DFT results

[r2SCAN] Lu4 Mg1 N2 Ti2 Zn1 (I4/mmm): min. optical phonon freq. at Γ (imag. as negative) = -35.63 1/cm
[PBEsol] CdRu2Al3 (P4/mmm): min. optical phonon freq. at Γ (imag. as negative) = 71.09 1/cm
[PBEsol] Hf1 Rh1 Ru1 Zr1 (F-43m): min. optical phonon freq. at Γ (imag. as negative) = 142.7 1/cm
[HSE06] Ag1 Sb2 Sn1 (Cmmm): min. optical phonon freq. at Γ (imag. as negative) = -107.2 1/cm
[PET-MAD-S 1.6 (machine-learned potential)] Ag1 K3 Se4 Zn2 (Cm): min. optical phonon freq. at Γ (imag. as negative) = 35.04 1/cm
[PET-MAD-S 1.6 (machine-learned potential)] Be1 Se1 Te3 Zn3 (Amm2): min. optical phonon freq. at Γ (imag. as negative) = 48.51 1/cm, Tr(κL)/3 at 300 K = 14.78 W/(m·K), Tr(κL)/3 at 300 K with zero isotopic mass variance = 15.58 W/(m·K)
[PBEsol] Pt1 V4 (C2/m): min. optical phonon freq. at Γ (imag. as negative) = 103.3 1/cm
[PBEsol] Al1 As5 Ga3 In1 (Imm2): min. optical phonon freq. at Γ (imag. as negative) = 48.00 1/cm, Tr(κL)/3 at 300 K = 16.50 W/(m·K), Tr(κL)/3 at 300 K with zero isotopic mass variance = 16.64 W/(m·K)
[MACE-MPA-0 (machine-learned potential)] Al3 Cu1 Ti2 (R-3m), biaxially strained by +2.25% in the (11-20) plane, cell otherwise fixed: min. optical phonon freq. at Γ (imag. as negative) = 79.99 1/cm
[EAM (force field)] Co3 Ni2 Pd1 (P-6m2), -0.5% (11-20) biaxial strain: min. optical phonon freq. at Γ (imag. as negative) = 57.37 1/cm
[r2SCAN] Se2 Sn1 (I-42d): min. optical phonon freq. at Γ (imag. as negative) = 43.65 1/cm, mean high-frequency relative permittivity = 6.267, directionally averaged long-wavelength refractive index = 2.503 [experiment: Se2 Sn1 (P-3m1): electronic permittivity = 10.7 (in the basal plane, infrared reflectivity), refractive index = 2.88 (at 589 nm, least principal value)]
[PBEsol] O8 Sb1 V2 Y1 (P2): min. optical phonon freq. at Γ (imag. as negative) = 17.96 1/cm, mean high-frequency relative permittivity = 4.747, directionally averaged long-wavelength refractive index = 2.179
[MACE-MPA-0+D3(BJ) (machine-learned potential)] Au1 B1 Ge1 O4 (I-4): min. optical phonon freq. at Γ (imag. as negative) = 52.39 1/cm
[PET-OMat-S (machine-learned potential)] rhombohedral Bi, uniaxial ε_[1-100] = +3%, ε⊥ = 0: min. optical phonon freq. at Γ (imag. as negative) = 75.58 1/cm
[WC] Au1 H5 Rb2 (I4mm), +1.2% (001) biaxial strain: min. optical phonon freq. at Γ (imag. as negative) = 60.53 1/cm
[r2SCAN] GeSi5N8 (F-43m), +1.6% uniaxial strain along [111]: min. optical phonon freq. at Γ (imag. as negative) = 289.1 1/cm, Tr(κL)/3 at 300 K = 71.26 W/(m·K), lattice thermal conductivity perpendicular to the c axis at 300 K = 71.31 W/(m·K), lattice thermal conductivity in the c direction at 300 K = 71.15 W/(m·K), Tr(κL)/3 at 300 K with zero isotopic mass variance = 75.59 W/(m·K)